Ti0.5Nb0.3Ge0.2O2.15 glass by r²SCAN+rVV10 (remark: a learned potential made the glass) -> density 4.047 g/cm³, Young's modulus 81.300 GPa, mean coordination of the cations 5.182, mean bond length 1.903 Å, formation energy -2.832 eV/atom
Zn4Fe2Al3Ta3N12 (Pc) by r²SCAN -> density 6.74 g/cm³, energy above competing phases 47 meV/atom, cohesive energy 5.34 eV/atom
PdSnGe (C2/m, No. 12) by r²SCAN -> density 7.84 g/cm³, cohesive energy 4.01 eV/atom, states at Fermi level 0.252 per eV per atom
La3BiO6 (R-3) by r²SCAN -> density 6.61 g/cm³, energy above competing phases 56 meV/atom, cohesive energy 6.17 eV/atom